{"formula": "CaMg4Ge3", "sg": "P4/mmm", "xc": "GGA-PBEsol", "average linear thermal expansion coefficient at 300 K [ppm/°C]": 17.06, "mean Gruneisen parameter ⟨γ⟩ (300 K)": 1.497, "heat capacity Cp at 300 K [J/(mol K)]": 192.00, "S(298.15 K) [J/(mol K)]": 266.40}
{"formula": "intermetallic ZrNi2In", "sg": "No. 194", "xc": "PBEsol+DMFT", "electronic specific heat coefficient [mJ/(mol K²)]": 7.216}
{"formula": "Sc4Bi2SbSe", "sg": "No. 10", "xc": "r2SCAN+rVV10", "E_hull [meV per atom]": 34, "E_coh [eV/atom]": 4.58, "N(EF) [per eV per atom]": 0.32, "bare Sommerfeld coefficient [mJ/(mol K²)]": 6.08, "ρ_calc [g/cc]": 6.72, "formation energy with SOC [eV/atom]": -1.145}
{"formula": "zinc indium nitride Zn3InN3", "sg": "No. 115", "xc": "PET-MAD, harmonic, at constant volume, on a structure that the potential relaxed and DFT didn't", "harmonic heat capacity at 298 K by a learned potential [J/(mol K)]": 142.1}